First-principles data

Within DFT-PBEsol, Th2Pd in I4/mcm is found to have a unit cell volume of 305.8 Å³ and a number of atoms in the cell of 12. AlAgB₄C₄ in No. 10 was studied in DFT-PBE, where its cell volume (Z = 1) equals 96.68 Å³ and its volume per atom equals 9.668 Å³. Within DFT-PBEsol, silver arsenate in No. 161 is found to have a cell volume (hexagonal axes, 48 atoms) of 681.3 Å³ and a volume per atom of 14.19 Å³. Sc₃GaO₆ in No. 146 was studied in PET-OMAD-S (machine-learned potential), where its conventional cell volume (hexagonal axes, Z = 3) equals 331.8 Å³. RuFeScCP in No. 36 was studied in DFT-r2SCAN, where its volume of the unit cell (20 atoms) equals 253.6 Å³ and its volume per atom equals 12.68 Å³. WPbS₂Se₂ in No. 164 was studied in r²SCAN+rVV10, where its unit cell volume equals 135.1 Å³ and its number of atoms in the cell equals 6. ZnPt₂Zr in No. 123 was studied in SevenNet-0 (machine-learned potential), where its unit cell volume (4 atoms) equals 66.72 Å³. Within DFT-r2SCAN, SnSi₆ in No. 12 is found to have a conventional cell volume (154 atoms) of 3339 Å³. ZnPt₃CaSr in No. 160 was studied in DFT-PBEsol, where its unit cell volume (hexagonal axes) equals 336.1 Å³ and its number of atoms in the cell equals 18. rock salt magnesium telluride was studied in DFT-PBEsol, where its unit-cell volume (8 atoms) equals 205.8 Å³. Within PET-MAD-S 1.6 (machine-learned potential), HfScN2 in P4/nmm is found to have a cell volume of 91.66 Å³ and a number of formula units Z of 2. chalcopyrite CuGaS2 in I-42d was studied in r²SCANh, where its unit cell volume (Z = 4) equals 297.4 Å³. Within DFT-r2SCAN, Sr₃Ge₃Si in No. 12 is found to have a conventional cell volume of 743.7 Å³, a number of formula units Z of 4 and a volume per atom of 26.56 Å³. Within DFT-r2SCAN, Ta4V12Ge3C12As3 in Pmm2 is found to have a unit cell volume (34 atoms) of 397.8 Å³. NiPdGe₂ in No. 25 was studied in DFT-PBE, where its volume of the conventional unit cell (Z = 1) equals 59.44 Å³ and its volume per atom equals 14.86 Å³. Rh₃Ag₂Co₂ in No. 8 was studied in DFT-HSE06 (remark: doubtful: the cell isn't fully relaxed), where its volume of the unit cell equals 205.3 Å³ and its number of formula units Z equals 2.